Calculated properties

According to r²SCAN shifted to the HSE06 gap, Cs<sub>3</sub>KAs<sub>2</sub>O<sub>5</sub> in Cm, No. 8 has a static refractive index n(0) of 1.75, an optical dielectric constant of 3.06, a real refractive index (589 nm) of 1.79, a long-wavelength birefringence of 0.096, a 589 nm birefringence of 0.122 and a V<sub>d</sub> of 22. According to r²SCAN shifted to the HSE06 gap, Na<sub>3</sub>Y<sub>2</sub>(BO<sub>3</sub>)<sub>3</sub> in Amm2, No. 38 has a static refractive index n(0) of 1.71, an optical dielectric constant of 2.91, a real refractive index (589 nm) of 1.72, a long-wavelength birefringence of 0.019, a 589 nm birefringence of 0.020 and a V<sub>d</sub> of 56. At the r²SCAN+rVV10 shifted to the HSE06 gap level, KSn<sub>2</sub>Cl<sub>5</sub> in I4/mcm, No. 140 shows a static refractive index n(0) of 2.07, an optical dielectric constant of 4.29, a real refractive index (589 nm) of 2.16, a long-wavelength birefringence of 0.069, a 589 nm birefringence of 0.098 and a V<sub>d</sub> of 16. At the r²SCAN+rVV10 shifted to the HSE06 gap level, Zr(BH<sub>4</sub>)<sub>4</sub> in P-43m, No. 215 shows a static refractive index n(0) of 1.70, an optical dielectric constant of 2.90, a real refractive index (589 nm) of 1.73, a V<sub>d</sub> of 34, a direct absorption onset at α = 1 μm⁻¹ of 6.64 eV and a calculated absorption threshold measured from the band-gap energy of 0.38 eV. At the r²SCAN shifted to the HSE06 gap level, SrAc<sub>2</sub>H<sub>8</sub> in Immm, No. 71 shows a static refractive index n(0) of 2.23, an optical dielectric constant of 4.96, a real refractive index (589 nm) of 2.35, a long-wavelength birefringence of 0.036, a 589 nm birefringence of 0.041 and a direct absorption onset at α = 1 μm⁻¹ of 3.54 eV. At the r²SCAN shifted to the HSE06 gap level, Er(ClO<sub>4</sub>)<sub>3</sub> in P6<sub>3</sub>/m, No. 176 shows a static refractive index n(0) of 1.66, an optical dielectric constant of 2.77, a real refractive index (589 nm) of 1.68, a long-wavelength birefringence of 0.005, a 589 nm birefringence of 0.005 and a V<sub>d</sub> of 67. According to r²SCAN+U+rVV10 shifted to the HSE06 gap, KCaTiCl6 in C2/c has a static refractive index n(0) of 1.69, an optical dielectric constant of 2.86, a real refractive index (589 nm) of 1.72, a long-wavelength birefringence of 0.027, a 589 nm birefringence of 0.032 and a V<sub>d</sub> of 29. According to r²SCAN+rVV10 shifted to the HSE06 gap, Cs<sub>4</sub>HfSe<sub>4</sub> in I-42m, No. 121 has a static refractive index n(0) of 1.97, an optical dielectric constant of 3.89, a real refractive index (589 nm) of 2.06, a long-wavelength birefringence of 0.011, a 589 nm birefringence of 0.010 and a V<sub>d</sub> of 15. According to r²SCAN shifted to the HSE06 gap, phenakite-type dilithium tetrafluoroberyllate has a static refractive index n(0) of 1.32, an optical dielectric constant of 1.73, a real refractive index (589 nm) of 1.32, a long-wavelength birefringence of 0.002, a 589 nm birefringence of 0.002 and a V<sub>d</sub> of 130. In experiments on Li2BeF4 (R-3), the refractive index is 1.3 (rhombohedral) and the size of the birefringence is 0.006 (rhombohedral). At the r²SCAN shifted to the HSE06 gap level, Cs<sub>3</sub>PtH<sub>5</sub> in P4/mbm, No. 127 shows a static refractive index n(0) of 1.83, an optical dielectric constant of 3.35, a real refractive index (589 nm) of 1.89, a long-wavelength birefringence of 0.023, a 589 nm birefringence of 0.018 and a V<sub>d</sub> of 18. According to r²SCAN+rVV10 shifted to the HSE06 gap, Bi<sub>3</sub>InS<sub>6</sub> in Cmc2<sub>1</sub>, No. 36 has a static refractive index n(0) of 3.27, an optical dielectric constant of 10.7, a real refractive index (589 nm) of 3.98, a long-wavelength birefringence of 0.073, a 589 nm birefringence of 0.128 and a direct absorption onset at α = 1 μm⁻¹ of 2.24 eV. According to r²SCAN+rVV10 shifted to the HSE06 gap, In2Ga3As3S3 in Pmm2 has a static refractive index n(0) of 2.79, an optical dielectric constant of 7.76, a real refractive index (589 nm) of 3.16, a long-wavelength birefringence of 0.016, a 589 nm birefringence of 0.078 and a direct absorption onset at α = 1 μm⁻¹ of 1.91 eV. At the r²SCAN+rVV10 shifted to the HSE06 gap level, triclinic AuBr6Cs in P-1, no. 2 shows a static refractive index n(0) of 2.28, an optical dielectric constant of 5.18, a real refractive index (589 nm) of 2.61, a long-wavelength birefringence of 0.468, a 589 nm birefringence of 0.668 and a direct absorption onset at α = 1 μm⁻¹ of 2.40 eV. According to r²SCAN+rVV10 shifted to the HSE06 gap, AgC<sub>4</sub>NH<sub>3</sub>I in P-1, No. 2 has a static refractive index n(0) of 2.02, an optical dielectric constant of 4.08, a real refractive index (589 nm) of 2.11, a long-wavelength birefringence of 0.275, a 589 nm birefringence of 0.307 and a V<sub>d</sub> of 13. According to r²SCAN+rVV10 shifted to the HSE06 gap, Fr<sub>4</sub>Ca<sub>3</sub>Cl<sub>10</sub> in I4/mmm, No. 139 has a static refractive index n(0) of 1.67, an optical dielectric constant of 2.79, a real refractive index (589 nm) of 1.69, a long-wavelength birefringence of 0.003, a 589 nm birefringence of 0.003 and a V<sub>d</sub> of 48. According to r²SCAN+U shifted to the HSE06 gap, monoclinic perovskite bismuth manganese trioxide in C2/c, No. 15 has a static refractive index n(0) of 2.67, an optical dielectric constant of 7.14, a real refractive index (589 nm) of 2.98, a long-wavelength birefringence of 0.099, a 589 nm birefringence of 0.288 and a direct absorption onset at α = 1 μm⁻¹ of 1.71 eV. At the r²SCAN shifted to the HSE06 gap level, La<sub>7</sub>Nb<sub>3</sub>W<sub>4</sub>O<sub>30</sub> in P-1, No. 2 shows a static refractive index n(0) of 2.17, an optical dielectric constant of 4.70, a real refractive index (589 nm) of 2.22, a long-wavelength birefringence of 0.136, a 589 nm birefringence of 0.149 and a V<sub>d</sub> of 30. According to r²SCAN shifted to the HSE06 gap, Ca<sub>11</sub>Si<sub>9</sub>As<sub>16</sub> in P1, No. 1 has a static refractive index n(0) of 3.22, an optical dielectric constant of 10.3, a real refractive index (589 nm) of 3.84, a long-wavelength birefringence of 0.245, a 589 nm birefringence of 0.398 and a direct absorption onset at α = 1 μm⁻¹ of 1.45 eV. At the r²SCAN shifted to the HSE06 gap level, ordered Cs<sub>0.5</sub>Li<sub>0.5</sub>LaO<sub>2</sub> in Cmcm, No. 63 shows a static refractive index n(0) of 1.91, an optical dielectric constant of 3.66, a real refractive index (589 nm) of 1.95, a long-wavelength birefringence of 0.019, a 589 nm birefringence of 0.021 and a V<sub>d</sub> of 36. According to r²SCAN+rVV10 shifted to the HSE06 gap, Tl2AuBr4 in P4/mmm has a static refractive index n(0) of 2.52, an optical dielectric constant of 6.37, a real refractive index (589 nm) of 1.82, a long-wavelength birefringence of 0.713, a 589 nm birefringence of 0.387 and a direct absorption onset at α = 1 μm⁻¹ of 1.41 eV. At the r²SCAN shifted to the HSE06 gap + spin-orbit coupling level, RbPb2Br5 in I4/mcm shows a static refractive index n(0) of 2.23, an optical dielectric constant of 4.97, a real refractive index (589 nm) of 2.36, a long-wavelength birefringence of 0.077, a 589 nm birefringence of 0.096 and a V<sub>d</sub> of 12. According to r²SCAN+rVV10 shifted to the HSE06 gap, InGaPaCl<sub>6</sub> in P-31c, No. 163 has a static refractive index n(0) of 1.81, an optical dielectric constant of 3.27, a real refractive index (589 nm) of 1.85, a long-wavelength birefringence of 0.053, a 589 nm birefringence of 0.057 and a V<sub>d</sub> of 30. According to r²SCAN+U shifted to the HSE06 gap, KMgVF<sub>6</sub> in Imma, No. 74 has a static refractive index n(0) of 1.40, an optical dielectric constant of 1.97, a real refractive index (589 nm) of 1.41, a long-wavelength birefringence of 0.024, a 589 nm birefringence of 0.025 and a V<sub>d</sub> of 77. At the r²SCAN shifted to the HSE06 gap level, Cs<sub>4</sub>AmO<sub>4</sub> in C2/m, No. 12 shows a static refractive index n(0) of 1.98, an optical dielectric constant of 3.92, a real refractive index (589 nm) of 2.05, a long-wavelength birefringence of 0.093, a 589 nm birefringence of 0.174 and a direct absorption onset at α = 1 μm⁻¹ of 1.86 eV. According to r²SCAN shifted to the HSE06 gap, Rb2KScH6 in Fm-3m has a static refractive index n(0) of 1.66, an optical dielectric constant of 2.75, a real refractive index (589 nm) of 1.70, a V<sub>d</sub> of 20, a direct absorption onset at α = 1 μm⁻¹ of 4.28 eV and a calculated absorption threshold measured from the band-gap energy of 0.00 eV. At the r²SCAN+rVV10 shifted to the HSE06 gap level, CsAuBrCl<sub>2</sub> in I4/mmm, No. 139 shows a static refractive index n(0) of 2.80, an optical dielectric constant of 7.84, a long-wavelength birefringence of 1.072, a 589 nm birefringence of 0.308, a direct absorption onset at α = 1 μm⁻¹ of 1.13 eV and a calculated absorption threshold measured from the band-gap energy of 0.05 eV. At the r²SCAN shifted to the HSE06 gap level, K2NiF4-type K<sub>2</sub>MgF<sub>4</sub> shows a static refractive index n(0) of 1.40, an optical dielectric constant of 1.95, a real refractive index (589 nm) of 1.40, a long-wavelength birefringence of 0.001, a 589 nm birefringence of 0.001 and a V<sub>d</sub> of 120. As measured, it has a refractive index of 1.379 (at 589 nm, middle principal value). At the r²SCAN+rVV10 shifted to the HSE06 gap level, C3H10CdNO7P in Cc shows a static refractive index n(0) of 1.63, an optical dielectric constant of 2.64, a real refractive index (589 nm) of 1.64, a long-wavelength birefringence of 0.037, a 589 nm birefringence of 0.040 and a V<sub>d</sub> of 65. At the r²SCAN shifted to the HSE06 gap level, Pu<sub>2</sub>N<sub>2</sub>F in C2/m, No. 12 shows a static refractive index n(0) of 4.62, an optical dielectric constant of 21.3, a real refractive index (589 nm) of 2.16, a long-wavelength birefringence of 2.031, a 589 nm birefringence of 0.628 and a direct absorption onset at α = 1 μm⁻¹ of 0.47 eV. At the r²SCAN+rVV10 shifted to the HSE06 gap level, KNi(N2HS2)(CN)2 in P21/c shows a static refractive index n(0) of 1.96, an optical dielectric constant of 3.86, a real refractive index (589 nm) of 2.16, a long-wavelength birefringence of 0.545, a 589 nm birefringence of 0.843 and a direct absorption onset at α = 1 μm⁻¹ of 2.47 eV. At the r²SCAN shifted to the HSE06 gap level, MgAuO<sub>2</sub> in P-1, No. 2 shows a static refractive index n(0) of 2.35, an optical dielectric constant of 5.50, a real refractive index (589 nm) of 2.52, a long-wavelength birefringence of 0.394, a 589 nm birefringence of 0.595 and a direct absorption onset at α = 1 μm⁻¹ of 2.35 eV. According to r²SCAN shifted to the HSE06 gap, Zn3TeO6 in C2/c has a static refractive index n(0) of 1.91, an optical dielectric constant of 3.65, a real refractive index (589 nm) of 1.95, a long-wavelength birefringence of 0.035, a 589 nm birefringence of 0.033 and a V<sub>d</sub> of 31.